DFT results

monoclinic PdIrTi2Si4 (Pm, No. 6) | r2SCAN | volume of the unit cell (8 atoms) 116.2 Å³ | volume per atom 14.53 Å³
tetragonal ZnCd3S2Se2 (I4/mmm, No. 139) | PBE | volume of the unit cell 340.6 Å³ | number of atoms in the cell 16
Rb3SnCl6 (P21/c) | r²SCAN+rVV10 | volume of the unit cell 654.4 Å³ | number of formula units Z 2
tetragonal ZnYSr (P4/nmm, No. 129) | r2SCAN | volume of the unit cell (6 atoms) 194.5 Å³
Ti3Pd (Pm-3n) | N12 | volume of the unit cell 125.4 Å³ | number of atoms in the cell 8
orthorhombic Pb3HgHo2 (Amm2, No. 38) | r2SCAN | volume of the unit cell 325.0 Å³ | number of atoms in the cell 12
tetragonal Al5Co3PtIr (P4mm, No. 99) | PBEsol | volume of the unit cell (10 atoms) 123.4 Å³ | volume per atom 12.34 Å³
Re2S3Se (P-1) | rev-vdW-DF2 | volume of the unit cell (12 atoms) 229.4 Å³
tetragonal SnGa8 (I4/mmm, No. 139) | r2SCAN | volume of the unit cell 343.4 Å³ | number of atoms in the cell 18
rhombohedral ZrBaF6 (R-3, No. 148) | r2SCAN | volume of the unit cell (hexagonal axes, Z = 3) 356.9 Å³
monoclinic Al4YLaCa2Si4 (C2/m, No. 12) | PBEsol | volume of the unit cell (24 atoms) 510.2 Å³
tetragonal GdEuN2 (P4/nmm, No. 129) | r2SCAN | volume of the unit cell 125.4 Å³ | number of formula units Z 2